First-principles data

According to DFT-r2SCAN, monoclinic Br3 Gd5 O10 Se2 (#12) has an electron density of states mass of 4.6 m_e, an effective density of conduction states at 300 K of 2.5e+20 per cm³, a distance to the next conduction band of its spin of 0.10 eV, a hole mass of 6.8 m_e, a hole density of states mass of 7.6 m_e and an effective density of valence states at 300 K of 5.3e+20 per cm³.
At the DFT-r2SCAN level, monoclinic Cu1 O1 S1 Y1 (#4) shows an electron density of states mass of 1.1 m_e, an effective density of conduction states at 300 K of 2.7e+19 per cm³, a distance to the next conduction band of 0.00 eV, a hole mass of 2.2 m_e, a hole density of states mass of 3.8 m_e and an effective density of valence states at 300 K of 1.8e+20 per cm³.
At the r2SCAN+rVV10 level, triclinic Be2 Br6 Hg1 Rb2 (#2) shows an electron density of states mass of 3.4 m_e, an effective density of conduction states at 300 K of 1.6e+20 per cm³, a distance to the next conduction band of 0.28 eV, a hole mass of 4.1 m_e, a hole density of states mass of 4.0 m_e and an effective density of valence states at 300 K of 2e+20 per cm³.
According to DFT-r2SCAN, rhombohedral Ag1 Bi1 O6 Sr3 (#167) has an electron density of states mass of 0.43 m_e, an effective density of conduction states at 300 K of 7.2e+18 per cm³, a distance to the next conduction band of 0.94 eV, a hole mass of 5.3 m_e, a hole density of states mass of 13 m_e and an effective density of valence states at 300 K of 1.1e+21 per cm³.